First-principles data

* triclinic C₁₀H₈Cl₂N₂S₂Si [P1̄, triclinic]: r²SCAN+rVV10 shifted to the HSE06 gap threshold energy for direct absorption of 1 per micrometer 3.51 eV, calculated E_onset − Eg 0.04 eV, threshold energy for direct absorption of 10 per micrometer 3.89 eV, direct absorption coefficient at 589 nm 0.00 per μm, photovoltaic efficiency limit of a 0.5 μm film from direct optical transitions 1.2 %
* hexagonal CsZn₄SbO₇ [P6₃mc, hexagonal]: r²SCAN shifted to the HSE06 gap threshold energy for direct absorption of 1 per micrometer 2.79 eV, calculated E_onset − Eg 0.04 eV, threshold energy for direct absorption of 10 per micrometer 3.77 eV, direct absorption coefficient at 589 nm 0.00 per μm, photovoltaic efficiency limit of a 0.5 μm film from direct optical transitions 7.1 %
* tetragonal Cs₂CaH₂F₂ [I4/mmm, tetragonal]: r²SCAN shifted to the HSE06 gap threshold energy for direct absorption of 1 per micrometer 4.62 eV, calculated E_onset − Eg 0.05 eV, threshold energy for direct absorption of 10 per micrometer 5.04 eV, direct absorption coefficient at 589 nm 0.00 per μm, photovoltaic efficiency limit of a 0.5 μm film from direct optical transitions 0.0 %
* triclinic C₁₁H₁₂CuMoN₂O₉P₂ [P1̄, triclinic]: r²SCAN+rVV10 shifted to the HSE06 gap threshold energy for direct absorption of 1 per micrometer 4.03 eV, calculated E_onset − Eg 0.34 eV, threshold energy for direct absorption of 10 per micrometer 4.38 eV, direct absorption coefficient at 589 nm 0.00 per μm, photovoltaic efficiency limit of a 0.5 μm film from direct optical transitions 0.1 %
* monoclinic CaZnTi₂O₆ [C2/c, monoclinic]: r²SCAN shifted to the HSE06 gap threshold energy for direct absorption of 1 per micrometer 5.18 eV, calculated E_onset − Eg 0.03 eV, threshold energy for direct absorption of 10 per micrometer 5.54 eV, direct absorption coefficient at 589 nm 0.00 per μm, photovoltaic efficiency limit of a 0.5 μm film from direct optical transitions 0.0 %
* trigonal TlCaInCl₆ [P3̄1c, trigonal]: r²SCAN+rVV10 shifted to the HSE06 gap threshold energy for direct absorption of 1 per micrometer 4.31 eV, calculated E_onset − Eg 0.11 eV, threshold energy for direct absorption of 10 per micrometer 4.54 eV, direct absorption coefficient at 589 nm 0.00 per μm, photovoltaic efficiency limit of a 0.5 μm film from direct optical transitions 0.0 %
* orthorhombic Ca₂PdF₆ [Cmce, orthorhombic]: r²SCAN shifted to the HSE06 gap threshold energy for direct absorption of 1 per micrometer 4.29 eV, calculated E_onset − Eg 0.51 eV, threshold energy for direct absorption of 10 per micrometer 7.08 eV, direct absorption coefficient at 589 nm 0.00 per μm, photovoltaic efficiency limit of a 0.5 μm film from direct optical transitions 0.1 %
* monoclinic LiAsBr₄ [C2/c, monoclinic]: r²SCAN+rVV10 shifted to the HSE06 gap threshold energy for direct absorption of 1 per micrometer 3.41 eV, calculated E_onset − Eg 0.09 eV, threshold energy for direct absorption of 10 per micrometer 3.55 eV, direct absorption coefficient at 589 nm 0.00 per μm, photovoltaic efficiency limit of a 0.5 μm film from direct optical transitions 1.6 %